DFT results

According to r²SCAN+rVV10, Al2S3 (Cc) has a conventional cell volume (Z = 4) of 428.4 Å³.

At the HISS+SOC level, monoclinic ZnInGaSnN4 (Pm, No. 6) shows a conventional cell volume (Z = 1) of 105.2 Å³.

At the DFT (PBE) level, tetragonal Cu2ZnZrSe4 (copper zinc zirconium selenide) (I-42m, No. 121) shows a conventional cell volume (Z = 2) of 383.9 Å³.

According to DFT (PBEsol), hexagonal LaZnGe (lanthanum zinc germanide) (P-6m2, No. 187) has a conventional cell volume of 67.20 Å³, a number of formula units Z of 1 and a volume per atom of 22.40 Å³.

According to r2SCAN meta-GGA, orthorhombic Hf2Ni3Si4 (hafnium nickel silicide) (Cmce, No. 64) has a conventional cell volume of 476.4 Å³ and a number of atoms in the cell of 36.

According to LAK, rhombohedral PbSnPSb (R3m, No. 160) has a conventional cell volume (hexagonal axes, 12 atoms) of 426.9 Å³.

According to B3LYP, tetragonal AgInSe2 has a conventional cell volume (16 atoms) of 477.3 Å³ and a volume per atom of 29.83 Å³.

At the PET-OMAD-S (machine-learned potential) level, monoclinic ordered Sc0.75Al0.25N (Pm, No. 6) shows a conventional cell volume of 98.92 Å³ and a number of atoms in the cell of 8.

According to r²SCAN+rVV10, triclinic TlAg2PtCl8 (thallium silver platinum chloride) (P-1, No. 2) has a conventional cell volume (12 atoms) of 292.8 Å³.

According to rSCAN, trigonal TlGa3Al2P6 (thallium gallium aluminum phosphide) (P3m1, No. 156) (remark: doubtful: the cell isn't fully relaxed) has a conventional cell volume of 256.7 Å³ and a number of atoms in the cell of 12.

At the PET-MAD-S 1.6 (machine-learned potential) level, CaTiCl6 (R-3m) shows a conventional cell volume (hexagonal axes) of 831.9 Å³ and a number of atoms in the cell of 24.

At the PET-OMat-S (machine-learned potential) level, cubic AlSb (aluminum antimonide) (Pa-3, No. 205) shows a conventional cell volume of 439.5 Å³, a number of formula units Z of 8 and a volume per atom of 27.47 Å³.

At the DFT-LDA level, cubic NaBrO3 (P213, No. 198) shows a conventional cell volume (20 atoms) of 273.6 Å³.

At the r2SCAN meta-GGA level, BeAs2 (C2/c) shows a conventional cell volume of 909.3 Å³ and a number of formula units Z of 16.

According to r2SCAN meta-GGA, rhombohedral Fr2GeH6 (R3m, No. 160) has a conventional cell volume (hexagonal axes) of 602.4 Å³ and a number of formula units Z of 3.

At the SevenNet-l3i5 (machine-learned potential) level, hexagonal V4C2PS (P-6m2, No. 187) shows a conventional cell volume of 89.87 Å³, a number of atoms in the cell of 8 and a volume per atom of 11.23 Å³.